Simulation summary

Crystal, Space group, Functional, Remark, Result
RuCo2Cu, I-4m2, rev-vdW-DF2, another spin order may be lower, total magnetic moment 4.42 μB/formula unit
CoPtAl2, P2_1, DFT (r2SCAN), another spin order may be lower, net moment 1.05 μB/formula unit
Mn3GeN2, P6_3/mmc, SOGGA11, another spin order may be lower, total spin moment 4.19 μB/formula unit
PdGeTeO6, P312, DFT (r2SCAN), -, magnetic moment 0.00 μB per formula unit
CaBi2IrO8, Cmmm, DFT (r2SCAN), -, magnetic moment 0.00 μB/formula unit
Tl2WO6, P2/c, DFT (r2SCAN), -, net moment per formula unit 0.00 μB
HfTi2O3, P-62m, DFT (r2SCAN), -, total spin moment 0.00 μB per formula unit
SmFeAl4, Pmma, DFT (r2SCAN), 4f moments left out, total magnetic moment 0.00 μB/formula unit
Ba2TiSnO6, Fm-3m, hybrid DFT (HSE06), -, total spin moment 0.00 μB/formula unit
Ta3W2PdSb, I4/mmm, DFT (r2SCAN), -, net moment 0.00 μB per formula unit
HfZr3N, Pmn2_1, DFT (r2SCAN), -, net moment 0.00 μB/formula unit
Ra2UZrO6, Fm-3m, r2SCAN+U, -, total magnetic moment 0.00 μB/formula unit
KCu(CO3)F, Pmc2_1, DFT (r2SCAN), -, total magnetic moment 0.00 μB per formula unit
TaNiAs, Pnma, DFT (r2SCAN), -, net moment per formula unit 0.00 μB
CrP4, C2/c, optB86b-vdW, -, total magnetic moment 0.00 μB per formula unit
Sm8Pd7TlSb16, I-4m2, DFT (r2SCAN), 4f moments left out, magnetic moment 0.00 μB/formula unit
In2AlP3, Imm2, r2SCAN+rVV10, -, total spin moment 0.00 μB per formula unit
CsKRuO4, C2, DFT (r2SCAN), -, total magnetic moment 0.00 μB/formula unit
MnNiCl2Br2, C2/m, rVV10, another spin order may be lower, net magnetic moment 7.00 μB per formula unit
EuCuO2, R-3m, DFT (r2SCAN), -, magnetic moment 6.0 μB per formula unit
YB3, P4/mbm, DFT (PBE), -, magnetic moment per formula unit 0.00 μB
YbOBr, P4/nmm, DFT (PBE), -, net moment 1.00 μB/formula unit
Bi2AlS4Br, C2/m, HSE06+D3, -, total magnetic moment 0.00 μB per formula unit
Hf5Ir3B, P63/mcm, DFT (PBEsol), -, magnetic moment per formula unit 0.00 μB